Calculated properties

glassy antimony-tellurium (40 at.% Sb and 60 at.% Te) | r2SCAN+rVV10 (remark: a learned potential made the glass) | vibrational entropy S<sub>vib</sub> at 300 K: 6.12 k_B per atom | zero point energy E<sub>ZP</sub>: 16.6 meV/atom